TiNb3V7Mo (R3m); a learned potential, harmonic, at constant volume, without any electrons' part, on a structure that the potential relaxed and DFT didn't; harmonic vibrational heat capacity at T = 298 K using a machine-learning force field (MLFF) 276 J/(mol K)
triclinic GeIn2PtS5 (P-1, triclinic); PET-MAD, harmonic, at constant volume, on a structure that the potential relaxed and DFT didn't; harmonic vibrational heat capacity at T = 298 K using a machine-learning force field (MLFF) 204.3 J/(mol K)
hexagonal GeNZr2 (P63/mmc, hexagonal), element: Ge; a learned potential, harmonic, at constant volume, without any electrons' part, on a structure that the potential relaxed and DFT didn't; harmonic vibrational heat capacity at T = 298 K using a machine-learning force field (MLFF) 86.0 J/(mol K)
orthorhombic ordered Mg0.5Zn0.5O (Pna21, orthorhombic); a learned potential, harmonic, at constant volume, without any electrons' part, on a structure that the potential relaxed and DFT didn't; harmonic vibrational heat capacity at T = 298 K using a machine-learning force field (MLFF) 37.4 J/(mol K)
triclinic F7NOS (P1, triclinic); a learned potential, harmonic, at constant volume, on a structure that the potential relaxed and DFT didn't; harmonic vibrational heat capacity at T = 298 K using a machine-learning force field (MLFF) 171 J/(mol K)
Ca23ZnZr4O32 (Amm2), element: Zn; a learned potential, harmonic, at constant volume, without any electrons' part, on a structure that the potential relaxed and DFT didn't; harmonic vibrational heat capacity at T = 298 K using a machine-learning force field (MLFF) 1218 J/(mol K)
trigonal CsHf6N12Zr3 (P31m, trigonal); a learned potential, harmonic, at constant volume, without any electrons' part, on a structure that the potential relaxed and DFT didn't; harmonic vibrational heat capacity at T = 298 K using a machine-learning force field (MLFF) 422 J/(mol K)
Zn2Sc2O5 (Pc); PET-MAD, harmonic, at constant volume, on a structure that the potential relaxed and DFT didn't; harmonic vibrational heat capacity at T = 298 K using a machine-learning force field (MLFF) 175.5 J/(mol K)